Formula & Space group & Method & Harmonic phonon specific heat C$_{ph}$ at 298 K using the r2SCAN functional [J/(mol K)] \\
\hline
V2Mn3Al & P-3m1 & r2SCAN, harmonic, at constant volume & 135.0 \\